First-principles data

monoclinic Fe7Tc(AsO4)8 (#6) by r2SCAN+U → cell volume 600.0 Å³, number of atoms in the cell 48
CsCe2CuS4 (Cmcm) by r2SCAN+rVV10 → cell volume V 838.4 Å³, number of atoms in the cell 32
monoclinic Zr4ZnIn intermetallic (#12) by PET-OMAD-S (machine-learned potential) → conventional cell volume 248.4 Å³, number of atoms in the cell 12
tetragonal bismuth monoselenide (#82) by r2SCAN+rVV10 → cell volume 526.9 Å³, number of formula units Z 8, volume per atom 32.93 Å³
thortveitite-type indium digermanate by MACE-MPA-0 (machine-learned potential) → conventional cell volume (22 atoms) 296.5 Å³, volume per atom 13.48 Å³
Ti2ZrMoTe8 (P2/m) by rVV10 (remark: not the ground state) → unit cell volume 341.1 Å³, number of atoms in the cell 12
TlSe-type thallium monosulfide by PET-OMAD-S (machine-learned potential) → unit cell volume (16 atoms) 402.9 Å³
orthorhombic calcium hafnium oxide by r2SCAN → cell volume V (Z = 4) 253.8 Å³